Q: What does r2SCAN+U give for Mg<sub>30</sub>NiFeO<sub>32</sub> (P4/mmm, No. 123) (at 300 K)?
A: The phonon frequency below which 50% of the heat is carried is 75 cm^-1 and the phonon frequency below which 90% of the heat is carried is 315 cm^-1.

Task: estimate the r2SCAN result for La<sub>3</sub>MnGaS<sub>7</sub> (P6<sub>3</sub>, No. 173) (at 300 K).
Answer: phonon frequency below which 50% of the heat is carried 35 cm^-1 and phonon frequency below which 90% of the heat is carried 81 cm^-1

Q: What does r2SCAN give for BaYAgO<sub>3</sub> (P2<sub>1</sub>/m, No. 11) (at 600 K)?
A: The phonon frequency below which 50% of the heat is carried is 39 cm^-1 and the phonon frequency below which 90% of the heat is carried is 191 cm^-1.

Q: What does r2SCAN+U give for orthorhombic ZnCoSnO4 (Imma, #74) (at T = 300 K)?
A: The phonon frequency below which 50% of the heat is carried is 61 cm^-1 and the phonon frequency below which 90% of the heat is carried is 130 cm^-1.